When free holes in SrAg2SnSe4 (space group I222) is calculated with r2SCAN+SOC (remark: The undoped crystal's own electrons and holes change the coefficient by 10 μV/K or more up to 10¹⁸ per cm³ at 300 K, up to 10¹⁹ at 600 K and up to 10¹⁹ at 900 K, and the second set's often at heavier doping and lower temperature too. Those values hang on the gap, and on giving electrons and holes the same relaxation time. r2SCAN usually makes a gap too narrow. HSE06 gives these bands a gap of 0.62 eV), the peak relaxation-time-normalized power factor at 300 K is 2.9 ×10¹⁰ W/(m K² s), the peak relaxation-time-normalized power factor at 600 K is 7.9 ×10¹⁰ W/(m K² s) and the peak relaxation-time-normalized power factor at 900 K is 14 ×10¹⁰ W/(m K² s).
We ran r2SCAN+SOC on electron transport in TaNb3V4O20 (space group Pm) and found that its peak relaxation-time-normalized power factor at 300 K is 6.7 ×10¹⁰ W/(m K² s), its peak relaxation-time-normalized power factor at 600 K is 16 ×10¹⁰ W/(m K² s) and its peak relaxation-time-normalized power factor at 900 K is 25 ×10¹⁰ W/(m K² s).